r²SCAN+U predicts that V7Sb3O24 (P1, #1) has an O 2p orbital occupancy per atom of 4.9 and an O 2p-band center vs. VBM (occupied states) of -3.86 eV. r²SCAN gives Nb6VSn (Pm-3, #200) a Sn 5p orbital occupancy per atom of 2.9 and a DOS-weighted average of E − EF over occupied Sn 5p states of -3.32 eV. r²SCAN predicts that MgPd4Bi (C2/m, #12) has a Pd 4d orbital occupancy per atom of 9.5, a DOS-weighted average of E − EF over occupied Pd 4d states of -2.60 eV, a Bi 6s orbital occupancy per atom of 1.7, a DOS-weighted average of E − EF over occupied Bi 6s states of -11.32 eV, a Bi 6p orbital occupancy per atom of 3.3 and a DOS-weighted average of E − EF over occupied Bi 6p states of -4.06 eV. r²SCAN+U predicts that K2SrNi(NO2)6 (Fm-3, #202) has a K 3p orbital occupancy per atom of 6.0, a K 3p-band center vs. VBM (occupied states) of -12.78 eV, a Ni 3d orbital occupancy per atom of 8.3, a Ni 3d-band center vs. VBM (occupied states) of -3.29 eV, a N 2p orbital occupancy per atom of 2.6 and a N 2p-band center vs. VBM (occupied states) of -7.43 eV.